DFT results

1. Hf5Ru6Sn intermetallic (space group Immm): PBEsol conventional cell volume 394.9 Å³, number of formula units Z 2
2. ordered Sn0.125Si0.875C (space group F-43m): r²SCAN conventional cell volume 702.9 Å³, number of atoms in the cell 64
3. Zr3Si3N8 (space group P-6): PET-OMat-S+D3(BJ) (machine-learned potential) conventional cell volume 188.4 Å³, number of atoms in the cell 14
4. Mg2Ta2O7 (space group C2/m): PET-OMAD-S (machine-learned potential) conventional cell volume 298.4 Å³, number of formula units Z 2, volume per atom 13.57 Å³
5. Ti2Nb intermetallic (space group I4/mmm): HSE03+SOC conventional cell volume (6 atoms) 104.0 Å³
6. MgHg2CdTe4 (space group I-4): r²SCAN+rVV10 conventional cell volume (16 atoms) 549.4 Å³
7. Zr6GeBi2 (space group P-6): MACE-MPA-0 (machine-learned potential) conventional cell volume 205.2 Å³, number of atoms in the cell 9
8. potassium mercury telluride K2Hg3Te4 (space group Ibam): r²SCAN+rVV10 conventional cell volume 1268 Å³, number of atoms in the cell 36
9. titanium niobium germanide TiNbGe4 (space group F222): PET-OMAD-S (machine-learned potential) conventional cell volume 376.5 Å³, number of formula units Z 4
10. LuTaN2O (space group Pmc21): r²SCAN conventional cell volume 124.0 Å³, number of formula units Z 2
11. ZB gallium arsenide: r²SCAN conventional cell volume (Z = 4) 181.9 Å³, volume per atom 22.74 Å³
12. IrRh2Co2Ni3 intermetallic (space group Fmmm): PBEsol conventional cell volume (Z = 4) 377.5 Å³